DFT results

BaSr2As4 (Fdd2) | r2SCAN+rVV10 | constant-volume heat capacity at 50 K: 78.4 J/(mol K) | constant-volume heat capacity at 100 K: 135.1 J/(mol K) | constant-volume heat capacity at 200 K: 162.4 J/(mol K) | constant-volume heat capacity at 298 K: 168.7 J/(mol K) | constant-volume heat capacity at 600 K: 172.9 J/(mol K) | constant-volume heat capacity at 1000 K: 174.3 J/(mol K)
BaMg2BiSb (P3m1) | r2SCAN+rVV10 | constant-volume heat capacity at 50 K: 53.5 J/(mol K) | constant-volume heat capacity at 100 K: 90.5 J/(mol K) | constant-volume heat capacity at 200 K: 113.5 J/(mol K) | constant-volume heat capacity at 298 K: 119.5 J/(mol K) | constant-volume heat capacity at 600 K: 123.5 J/(mol K) | constant-volume heat capacity at 1000 K: 124.0 J/(mol K)
BaS3 (Aea2) | r2SCAN+rVV10 | constant-volume heat capacity at 50 K: 36.4 J/(mol K) | constant-volume heat capacity at 100 K: 62.4 J/(mol K) | constant-volume heat capacity at 200 K: 83.2 J/(mol K) | constant-volume heat capacity at 298 K: 90.8 J/(mol K) | constant-volume heat capacity at 600 K: 97.2 J/(mol K) | constant-volume heat capacity at 1000 K: 98.8 J/(mol K)
TlPd3O4 (Fm-3m) | DFT (r2SCAN) | constant-volume heat capacity at 50 K: 37.6 J/(mol K) | constant-volume heat capacity at 100 K: 73.6 J/(mol K) | constant-volume heat capacity at 200 K: 124.0 J/(mol K) | constant-volume heat capacity at 298 K: 154.4 J/(mol K) | constant-volume heat capacity at 600 K: 185.6 J/(mol K) | constant-volume heat capacity at 1000 K: 194.4 J/(mol K)